Calculated properties

[r2SCAN+rVV10 with HSE06 band edges] Sn₂TeS₃ (C2/m), H interstitial defect (Hᵢ), growth conditions giving the lowest defect formation energy: formation energy with the Fermi level at midgap = 0.74 eV
[r2SCAN+rVV10 with HSE06 band edges] Mg₂ZnTe₃ (Cc), Fe dopant on a Mg site (Fe(Mg)), Wyck. 4a, frac. coords. 0 0.08 0, most defect-favoring growth limit (remark: further charges may be stable): formation energy with the Fermi level at midgap = 0.51 eV
[r2SCAN with HSE06 band edges] Ba₃(VO)₂(PO₄)₄ (P1̄), missing O atom (Va(O)), 2i site, fractional coordinates 0.47, 0.02, 0.19, in equilibrium with the competing phases the host would decompose into (remark: further charges may be stable): formation energy with the Fermi level at midgap = 0.44 eV
[r2SCAN+rVV10 with HSE06 band edges] Sr₄SbAsO (I4mm), La dopant on a Sr site (La(Sr)), Wyckoff position 4b at (0, 0.5, 0.16), most favourable chemical potential limit for the defect: formation energy with the Fermi level at midgap = -0.37 eV